Calculated properties

compound	space group	theory	result
GdNaFr₂I₆	Fm3̄m	r²SCAN+rVV10	site moments (Gd) 7.00 μB
Ir₂RhV₃	P4/mmm	r2SCAN	site moments (Rh) -0.05 μB
PtFeZr₄	I422	r2SCAN	site moments (Zr) -0.05 μB; site moments (Fe) 2.56 μB; site moments (Pt) 0.08 μB
Cd₂AgK₃F₉	P3̄m1	r2SCAN	site moments (Ag) 0.54 μB